DFT results

- rhombohedral CuTi2S4: r2SCAN conventional cell volume (hexagonal axes, Z = 12) 1482 Å³
- RhCo3 (Imm2): r2SCAN unit-cell volume (8 atoms) 93.30 Å³, volume per atom 11.66 Å³
- Nb1 Ni6 Zr1 (P-6m2, #187): r2SCAN unit cell volume 99.20 Å³, number of atoms in the cell 8
- Pt2Mo-type VNi2: PET-OMat-S (machine-learned potential) conventional cell volume 68.49 Å³, number of formula units Z 2, volume per atom 11.42 Å³
- Co3 Ni2 Pd1 (P3m1, #156): MACE-MPA-0 (machine-learned potential) cell volume (6 atoms) 70.95 Å³, volume per atom 11.83 Å³
- As1 Nb1 O8 Yb2 (I-4m2, #119): HSE06 cell volume 317.0 Å³, number of atoms in the cell 24
- Mg2CdZn2O5 (Imm2): r2SCAN+D3(BJ)-ATM cell volume V 250.4 Å³, number of formula units Z 2
- O3 Te1 Zn1 (P63, #173): r2SCAN volume of the unit cell 147.8 Å³, number of formula units Z 2, volume per atom 14.78 Å³
- CdHgZn2Te2Se2 (P2): MACE-MPA-0+D3(BJ) (machine-learned potential) unit cell volume 229.7 Å³, number of formula units Z 1
- Co1 Ir3 W2 (P21/m, #11): r2SCAN cell volume (12 atoms) 169.3 Å³
- N1 Nb1 (I41md, #109): r2SCAN cell volume V (Z = 4) 86.93 Å³, volume per atom 10.87 Å³
- Ta2AlB6 (R-3m): PBE volume of the unit cell (hexagonal axes) 244.0 Å³, number of formula units Z 3, volume per atom 9.035 Å³